Computed values

CuIn₃P₂Te₂ (P4̄m2, #115), (001) surface plane, terminated by a half-occupied layer of Cu over Te, from the bulk band edges; r2SCAN+rVV10; surface ionization energy 4.70 eV
Sr2Pt3Sb4 (P-4m2); HSE (remark: doubtful: it includes the strain energy of another functional's geometry); formation energy from the elements -0.81 eV per atom
Mg2Si2AsP3 (C2), C on P's site, site 2b at 0 0.72 0.5, in the growth that favours it most; r2SCAN with HSE06 band edges; energy of defect formation with the Fermi level at the gap centre 2.15 eV
YAg₈ (I4/mmm, #139); PET-MAD-S 1.6 (machine-learned potential); bulk modulus K 84 GPa
Zn₆In₅GaAs₆Te₆ (Pmm2, #25); r2SCAN+rVV10; net magnetic moment μ 0.00 Bohr magnetons per atom
MgPd₃Cu₂ (P3̄m1, #164); r²SCAN; cell volume per atom 13.8 Å³ per atom
tetragonal SrO₂(001) deposited on tetragonal XeF₂(101); r2SCAN+rVV10; work of separation 0.41 J/m2; minimum distance across the interface d_min 2.59 Å; interface dipole (ID) -0.44 eV
CoNiGa₂ (Fm3̄m, #225); r²SCAN; Co local moment 1.18 μB; Ni local moment 0.31 μB
In₁₁S₁₆ (P4̄m2, #115); r²SCAN; formation energy from the elements -0.75 eV per atom
La₅Ni₂Te (I4/mcm, #140); r²SCAN; Vzz(Te) 1.94 ×10²¹ V/m²; (Vxx − Vyy)/Vzz at the Te site 0.00
InSAt (P2₁/c, #14); r2SCAN+rVV10; energy above the hull (EAH) 27 meV per atom; crystal density 5.82 g/cm³; formation energy with SOC -0.549 eV per atom
Na₃Li₁₂MgV₁₅SiO₄₈ (P1, #1), spin polarization neglected; r²SCAN; crystal density 2.98 g/cm³; cohesive energy of the solid 5.47 eV per atom
Ba₃Zn₂Ge₄ (C2/m, #12); r²SCAN; barium 5d density of states at the Fermi energy per eV per barium atom 0.36; zinc 3d density of states at the Fermi energy per eV per zinc atom 0.004; germanium 4s density of states at the Fermi energy per eV per germanium atom 0.023; germanium 4p density of states at the Fermi energy per eV per germanium atom 0.16
Nd₃NS₃ (Pnma, #62); r²SCAN; average Bader volume of Nd 19.2 Å³; average Bader volume of N 16.3 Å³; average Bader volume of S 29.7 Å³
SrGa2B2O7 (Cmcm), holes; HSE06 with spin–orbit coupling; peak relaxation-time-normalized power factor at 300 K 16 ×10¹⁰ W/(m K² s); peak relaxation-time-normalized power factor at 600 K 25 ×10¹⁰ W/(m K² s); peak relaxation-time-normalized power factor at 900 K 27 ×10¹⁰ W/(m K² s)
WRu₂Ag (Ama2, #40); GGA-PBEsol; minimum optical phonon frequency ω_min at the Γ point (imaginary modes negative) 69.99 cm^-1; EPC constant λ 0.504; electron MFP at 300 K 3.541 nm